Simulation summary

CsCrV2O7 [P2/c, no. 13]
functional: r2SCAN+U
formation energy: -2.4 eV/atom